Within r2SCAN+U, monoclinic VZrO$_{4}$ (C2/m, #12) (at 600 K) is found to have a lattice thermal conductivity along the a axis within a single 100 nm grain of 2.7 W m-1 K-1, an intragrain lattice thermal conductivity along b for a grain size of 100 nm of 3.2 W m-1 K-1 and a lattice thermal conductivity along the c axis within a single 100 nm grain of 2.4 W m-1 K-1.
Within r²SCAN, trigonal NbTaMgBa$_{3}$O$_{9}$ (P3m1, #156) (at 600 K) is found to have a lattice thermal conductivity along the a axis within a single 100 nm grain of 2.5 W m-1 K-1, an intragrain lattice thermal conductivity along b for a grain size of 100 nm of 2.5 W m-1 K-1 and a lattice thermal conductivity along the c axis within a single 100 nm grain of 2.1 W m-1 K-1.
monoclinic Ta$_{2}$FeS$_{6}$ (Cm, #8) (at 300 K) was studied in r2SCAN+rVV10, where its lattice thermal conductivity along the a axis within a single 100 nm grain equals 13 W m-1 K-1, its intragrain lattice thermal conductivity along b for a grain size of 100 nm equals 12 W m-1 K-1 and its lattice thermal conductivity along the c axis within a single 100 nm grain equals 2.0 W m-1 K-1.
tetragonal La$_{8}$O$_{8}$Te$_{3}$Se (P4/mmm, #123) (at 300 K) was studied in r²SCAN, where its lattice thermal conductivity along the a axis within a single 100 nm grain equals 6.4 W m-1 K-1, its intragrain lattice thermal conductivity along b for a grain size of 100 nm equals 6.4 W m-1 K-1 and its lattice thermal conductivity along the c axis within a single 100 nm grain equals 1.4 W m-1 K-1.
Within r2SCAN+U, Cr2(PO4)(P2O7) (C2/c) (at 300 K) is found to have a lattice thermal conductivity along the a axis within a single 100 nm grain of 3.0 W m-1 K-1, an intragrain lattice thermal conductivity along b for a grain size of 100 nm of 3.3 W m-1 K-1 and a lattice thermal conductivity along the c axis within a single 100 nm grain of 4.2 W m-1 K-1.
Cs3Cr2Cl9 (P63/mmc) (at 300 K) was studied in r2SCAN+U+rVV10, where its lattice thermal conductivity along the a axis within a single 100 nm grain equals 0.62 W m-1 K-1, its intragrain lattice thermal conductivity along b for a grain size of 100 nm equals 0.62 W m-1 K-1 and its lattice thermal conductivity along the c axis within a single 100 nm grain equals 0.55 W m-1 K-1.
trigonal TaCaAsO$_{6}$ (P-31c, #163) (at 600 K) was studied in r²SCAN, where its lattice thermal conductivity along the a axis within a single 100 nm grain equals 2.9 W m-1 K-1, its intragrain lattice thermal conductivity along b for a grain size of 100 nm equals 2.9 W m-1 K-1 and its lattice thermal conductivity along the c axis within a single 100 nm grain equals 1.4 W m-1 K-1.
tetragonal Ga$_{2}$BiSe$_{4}$ (P4/nnc, #126) (at 300 K) was studied in r2SCAN+rVV10, where its lattice thermal conductivity along the a axis within a single 100 nm grain equals 1.3 W m-1 K-1, its intragrain lattice thermal conductivity along b for a grain size of 100 nm equals 1.3 W m-1 K-1 and its lattice thermal conductivity along the c axis within a single 100 nm grain equals 2.9 W m-1 K-1.
trigonal Ir$_{2}$CaP$_{2}$ (P3$_{2}$21, #154) (at 600 K) was studied in r²SCAN, where its lattice thermal conductivity along the a axis within a single 100 nm grain equals 1.4 W m-1 K-1, its intragrain lattice thermal conductivity along b for a grain size of 100 nm equals 1.4 W m-1 K-1 and its lattice thermal conductivity along the c axis within a single 100 nm grain equals 2.5 W m-1 K-1.
monoclinic Fe$_{3}$OF$_{5}$ (C2/m, #12) (at 600 K) was studied in r2SCAN+U, where its lattice thermal conductivity along the a axis within a single 100 nm grain equals 3.1 W m-1 K-1, its intragrain lattice thermal conductivity along b for a grain size of 100 nm equals 2.7 W m-1 K-1 and its lattice thermal conductivity along the c axis within a single 100 nm grain equals 3.0 W m-1 K-1.
SrSn4Se8 (R-3m) (at 300 K) was studied in r2SCAN+rVV10 (remark: metallic, and in good metals electrons carry most of the heat; the lattice part leaves out scattering by electrons, so may be too high), where its lattice thermal conductivity along the a axis within a single 100 nm grain equals 1.2 W m-1 K-1, its intragrain lattice thermal conductivity along b for a grain size of 100 nm equals 1.2 W m-1 K-1 and its lattice thermal conductivity along the c axis within a single 100 nm grain equals 0.53 W m-1 K-1.
monoclinic SrN (C2/m, #12) (at 300 K) was studied in r²SCAN, where its lattice thermal conductivity along the a axis within a single 100 nm grain equals 1.8 W m-1 K-1, its intragrain lattice thermal conductivity along b for a grain size of 100 nm equals 4.8 W m-1 K-1 and its lattice thermal conductivity along the c axis within a single 100 nm grain equals 2.9 W m-1 K-1.